Calculated properties

1. Al$_{2}$Ga$_{3}$InCo$_{6}$ [Cm]: DFT-PBEsol ⟨d$_{NN}$⟩ (Co site, 12-fold coordination) 2.613 Å